DFT (r2SCAN) predicts that ordered Sr0.5Ca0.5O (space group R-3m) has an isochoric heat capacity (50 K) of 6.0 J/(mol K), an isochoric heat capacity (100 K) of 20.6 J/(mol K), an isochoric heat capacity (200 K) of 37.4 J/(mol K), an isochoric heat capacity (298 K) of 43.4 J/(mol K), an isochoric heat capacity (600 K) of 48.2 J/(mol K) and an isochoric heat capacity (1000 K) of 49.2 J/(mol K).
r2SCAN+U+rVV10 predicts that C4H6NiO6 (space group P21/c) has an isochoric heat capacity (50 K) of 29 J/(mol K), an isochoric heat capacity (100 K) of 78 J/(mol K), an isochoric heat capacity (200 K) of 139 J/(mol K), an isochoric heat capacity (298 K) of 185 J/(mol K), an isochoric heat capacity (600 K) of 280 J/(mol K) and an isochoric heat capacity (1000 K) of 342 J/(mol K).
DFT (r2SCAN) predicts that MnV (space group Pm-3m) has an isochoric heat capacity (50 K) of 5.2 J/(mol K), an isochoric heat capacity (100 K) of 23.4 J/(mol K), an isochoric heat capacity (200 K) of 40.4 J/(mol K), an isochoric heat capacity (298 K) of 45.2 J/(mol K), an isochoric heat capacity (600 K) of 48.6 J/(mol K) and an isochoric heat capacity (1000 K) of 49.4 J/(mol K).
r2SCAN+U gives SrMn3P4O14 (space group P21/c) an isochoric heat capacity (50 K) of 59 J/(mol K), an isochoric heat capacity (100 K) of 163 J/(mol K), an isochoric heat capacity (200 K) of 290 J/(mol K), an isochoric heat capacity (298 K) of 367 J/(mol K), an isochoric heat capacity (600 K) of 477 J/(mol K) and an isochoric heat capacity (1000 K) of 519 J/(mol K).
DFT (r2SCAN) predicts that In4GeS3 (space group I4/mmm) has an isochoric heat capacity (50 K) of 84.0 J/(mol K), an isochoric heat capacity (100 K) of 150.4 J/(mol K), an isochoric heat capacity (200 K) of 184.8 J/(mol K), an isochoric heat capacity (298 K) of 192.8 J/(mol K), an isochoric heat capacity (600 K) of 197.6 J/(mol K) and an isochoric heat capacity (1000 K) of 199.2 J/(mol K).
DFT (r2SCAN) gives Pt2AlCrO8 (space group Immm) an isochoric heat capacity (50 K) of 16 J/(mol K), an isochoric heat capacity (100 K) of 61 J/(mol K), an isochoric heat capacity (200 K) of 150 J/(mol K), an isochoric heat capacity (298 K) of 206 J/(mol K), an isochoric heat capacity (600 K) of 270 J/(mol K) and an isochoric heat capacity (1000 K) of 288 J/(mol K).
DFT (r2SCAN) predicts that ordered Mg0.75Hg0.25O (space group Cmmm) has an isochoric heat capacity (50 K) of 5.6 J/(mol K), an isochoric heat capacity (100 K) of 16.6 J/(mol K), an isochoric heat capacity (200 K) of 33.4 J/(mol K), an isochoric heat capacity (298 K) of 40.8 J/(mol K), an isochoric heat capacity (600 K) of 47.4 J/(mol K) and an isochoric heat capacity (1000 K) of 49.0 J/(mol K).
r2SCAN+rVV10 predicts that As2OS2 (space group P1) has an isochoric heat capacity (50 K) of 32.5 J/(mol K), an isochoric heat capacity (100 K) of 61.5 J/(mol K), an isochoric heat capacity (200 K) of 93.5 J/(mol K), an isochoric heat capacity (298 K) of 107.0 J/(mol K), an isochoric heat capacity (600 K) of 119.5 J/(mol K) and an isochoric heat capacity (1000 K) of 122.5 J/(mol K).